According to PET-OMat-S (machine-learned potential), HfCoNiGa (space group F-43m, #216) has a volume of the conventional unit cell of 221.8 Å³, a number of formula units Z of 4 and a volume per atom of 13.86 Å³.
At the DFT-r2SCAN level, Nd2Pt2O7 (space group Fd-3m) shows a volume of the conventional unit cell (88 atoms) of 1133 Å³ and a volume per atom of 12.88 Å³.
According to PET-OMat-S (machine-learned potential), V5Te4 (space group I4/m, #87) has a volume of the conventional unit cell (Z = 2) of 373.7 Å³.
At the PET-OMat-S (machine-learned potential) level, Hf2IrAl8 (space group P4/mmm) shows a volume of the conventional unit cell (Z = 1) of 188.5 Å³.
At the HSEsol level, tin monotelluride (SnTe) (space group F-43m, #216) shows a volume of the conventional unit cell (8 atoms) of 357.0 Å³.
According to DFT-HSE06, GeSi2C2Sn (space group P3m1) has a volume of the conventional unit cell (6 atoms) of 92.87 Å³.
At the DFT-r2SCAN level, In3Ga2P3As2 (space group Imm2, #44) shows a volume of the conventional unit cell (20 atoms) of 489.9 Å³.
According to r²SCAN+rVV10, FrAgAu2S2 (space group C2/m, #12) has a volume of the conventional unit cell of 343.9 Å³ and a number of atoms in the cell of 12.